[DFT-r2SCAN] Rb2K5CaH4 in P4/mmm: volume of the conventional unit cell (12 atoms) = 510.1 Å³
[DFT-HSE06] ordered FrZn0.5Cd0.5Sb0.25As0.75 in Imm2, orthorhombic: volume of the unit cell (24 atoms) = 869.9 Å³
[DFT-r2SCAN] intermetallic MgPd5Hg2 in I4/mmm, tetragonal: unit cell volume = 261.8 Å³, number of atoms in the cell = 16
[MACE-MPA-0 (machine-learned potential)] TiPdSi2 (titanium palladium silicide) in Pmn21, orthorhombic: unit cell volume = 113.8 Å³, number of atoms in the cell = 8
[DFT-r2SCAN] ordered LiGa0.25Al0.75O2 in R-3m, rhombohedral: unit cell volume (hexagonal axes) = 389.8 Å³, number of atoms in the cell = 48
[EAM (force field)] intermetallic Co6Ag in C2/m, monoclinic: unit cell volume (Z = 2) = 170.1 Å³, volume per atom = 12.15 Å³
[DFT-r2SCAN] BaSrAuAs (barium strontium gold arsenide) in F-43m, cubic: unit cell volume = 476.1 Å³, number of atoms in the cell = 16
[RPBE] beta-PbF2: volume of the unit cell (Z = 4) = 226.9 Å³